- La₁₀O₃Sn₄ (space group I4/mmm): r²SCAN closest La–O contact distance 2.50 Å, closest La–Sn contact distance 3.30 Å
- Ra2NiTe3O12 (space group R-3m): r2SCAN+U closest Te–O contact distance 1.86 Å, closest Ni–O contact distance 2.05 Å, closest Ra–O contact distance 2.90 Å
- S₂Sr₃Te (space group Immm): r2SCAN+rVV10 closest Sr–S contact distance 2.98 Å, closest Sr–Te contact distance 3.15 Å
- RbTlPbF6 (space group P312): r²SCAN closest Tl–F contact distance 2.18 Å, closest Pb–F contact distance 2.45 Å, closest Rb–F contact distance 2.84 Å
- MgCdSeS (space group R3m): r2SCAN+rVV10 closest Mg–S contact distance 2.49 Å, closest Cd–S contact distance 2.54 Å, closest Mg–Se contact distance 2.57 Å
- KSe₄Sm (space group P4/nbm): r2SCAN+rVV10 Se–Se nearest-neighbor distance 2.40 Å, closest Sm–Se contact distance 3.02 Å, closest K–Se contact distance 3.39 Å
- Mg5(CO3)4(OH)2·4H2O (space group P21/c): r2SCAN+rVV10 closest H–O contact distance 0.96 Å, closest C–O contact distance 1.27 Å, closest Mg–O contact distance 2.02 Å
- Hf₂NNbZr (space group P4/mmm): r²SCAN closest Hf–N contact distance 2.21 Å, closest Zr–N contact distance 2.27 Å, closest Zr–Nb contact distance 3.13 Å
- Mo₂Ti₂V₅ (space group C2/m): r²SCAN V–V nearest-neighbor distance 2.58 Å, closest V–Mo contact distance 2.61 Å, closest Ti–V contact distance 2.71 Å
- CrNi2Rh5 (space group I4/mmm): r²SCAN closest Ni–Rh contact distance 2.59 Å, closest Cr–Rh contact distance 2.66 Å
- BaBr₅CsZn (space group C2/c): r2SCAN+rVV10 closest Zn–Br contact distance 2.41 Å, closest Ba–Br contact distance 3.05 Å, closest Cs–Br contact distance 3.41 Å
- C₁₂H₉BrN₂O (space group P-1): r2SCAN+rVV10 closest H–N contact distance 1.02 Å, closest C–H contact distance 1.08 Å, closest C–O contact distance 1.23 Å, closest C–N contact distance 1.33 Å, C–C nearest-neighbor distance 1.38 Å, closest C–Br contact distance 1.90 Å